Calculated properties

Q: What does r2SCAN+rVV10 give for ZrMo₃Se₂Te₆ (P3m1, no. 156) (remark: without LO-TO splitting)?
A: The top optical phonon is 305 cm⁻¹.

Q: What does hybrid DFT (HSE06) give for NiSnF₆ (R-3, no. 148)?
A: The sizes of the largest moments within atomic spheres (Ni) is 1.77 μB.

Task: estimate the r2SCAN's bands fitted to HSE06's (with spin-orbit coupling) result for tetradymite-type Sb2Te2S (R-3m) (temperature: 600, bands: hse06, carriers: electrons, doping: 19).
Answer: band gap of the bands used, in HSE06 with spin-orbit coupling 0.36 eV

Task: estimate the r2SCAN+U result for Mg6CrO8 (Fm-3m).
Answer: site moments (Cr) 1.69 μB

Q: What does EAM (force field) give for Zr₄NiCu (P4/mmm, no. 123)?
A: The elastic constant C44 is 68.87 GPa, the Poisson's ratio (Hill average) is 0.337, the longitudinal speed of sound in a polycrystal is 4.725 km/s, the transverse speed of sound in a polycrystal is 2.342 km/s and the elastic Debye temperature is 297.2 K.

Q: What does DFT (r2SCAN) give for Gd₃Ni₆Si₂ (Im-3m, no. 229)?
A: The elastic constant (C11) is 193 GPa, the elastic constant (C12) is 87.2 GPa and the elastic constant (C44) is 80.7 GPa.

Task: estimate the DFT-PBEsol result for IrRhCuGa (F-43m) (remark: without LO-TO splitting).
Answer: top optical phonon 234 cm⁻¹

Task: estimate the DFT (r2SCAN) result for molybdenum trioxide (P6/mmm, no. 191) (remark: has imaginary modes; without LO-TO splitting).
Answer: top optical phonon 922 cm⁻¹
Experiment gives MoO3 (Pnma) a highest zone-centre phonon of 996 cm⁻¹ (298 K, b_u Mo-O stretch, infrared).

Q: What does hybrid DFT (HSE06) give for Sr3Bi2Se6 (C2/m)?
A: The computed band gap is 1.33 eV.

Q: What does DFT (r2SCAN) give for ScAuIn2 (I4/mmm)?
A: The absorption of a small sphere in water (400 to 700 nm) is 16 μm²/μm³ and the absorption of a small sphere in water (700 to 1350 nm) is 3.3 μm²/μm³.

Task: estimate the DFT (r2SCAN) result for half-Heusler MnIrSn (remark: in its own antiferromagnetic order).
Answer: net moment 0.00 μB per atom

Task: estimate the DFT (LDA) result for Al2SSeTe (Cm).
Answer: energy of formation -0.74 eV per atom

Q: What does rVV10 give for the (111) surface of RhNi3 (Pm-3m) (6.2 Å film)?
A: The surface energy is 2.06 J/m².

Q: What does DFT (r2SCAN) give for MgTi₃Ta₂Mo₂C₈ (R-3m, no. 166)?
A: The volume is 10.6 Å³ per atom.

Task: estimate the DFT (r2SCAN) result for NaSrHfTaO₆ (Pc, no. 7).
Answer: volume 12.8 Å³ per atom

Q: What does HISS give for Co₃Cu₂Al₈ (Cmmm, no. 65)?
A: The density of states within about 0.4 eV of the Fermi level is 0.222 states/eV per atom.

Q: What does DFT (r2SCAN) give for the Cd₃O₂S(110) surface (Cmc2₁, no. 36)?
A: The surface energy is 0.65 J/m².

Task: estimate the HSE06 + spin-orbit coupling result for holes in calcium hexafluorosilicate (Fm-3m, no. 225) (remark: The holes are so heavy that they may hop rather than move in bands, which the calculation assumes).
Answer: highest power factor over relaxation time (300 K) 27 ×10¹⁰ W/(m K² s), highest power factor over relaxation time (600 K) 30 ×10¹⁰ W/(m K² s) and highest power factor over relaxation time (900 K) 28 ×10¹⁰ W/(m K² s)

Q: What does DFT (r2SCAN) give for Sr₅Ge₂Te₂ (Cmce, no. 64)?
A: The energy of formation is -1.30 eV per atom.

Task: estimate the DFT (r2SCAN) result for HfPd₄Au₃ (P4/mmm, no. 123).
Answer: shear modulus 59.8 GPa, Young's modulus 161 GPa, Poisson ratio 0.35, density 15.2 g/cm³, hydrostatic bulk modulus 174 GPa and universal anisotropy index 0.61

Task: estimate the DFT (r2SCAN) result for Sc₂Rh₃Sn₂ (R3m, no. 160).
Answer: computed band gap with spin-orbit coupling 0.00 eV

Task: estimate the r2SCAN+U result for BaCo(SO₄)₂ (P-1, no. 2).
Answer: electron mass (along b) 35 m_e

Task: estimate the DFT (r2SCAN) result for LuInSe₂ (R3m, no. 160) (under biaxial strain of +1% in the (0001) plane).
Answer: lowest optical phonon at the zone centre (negative if imaginary) 37.15 cm⁻¹

Task: estimate the r2SCAN+DMFT at 600 K with a fixed double counting, paramagnetic, with an assumed rate for phonons result for HoFeRu (Imma, no. 74).
Answer: resistivity at 600 K by DMFT 95 μΩ cm